DFT results

| crystal | space group | method | remark | mixing enthalpy with respect to Pm-3m CsCdCl3 and Pm-3m CsCdBr3 [meV per atom] |
|---|---|---|---|---|
| CsCdBrCl2 | P4/mmm, #123 | PET-OMAD-S (machine-learned potential) | doubtful: the cell and its end members may not have kept one structure | 5.361 |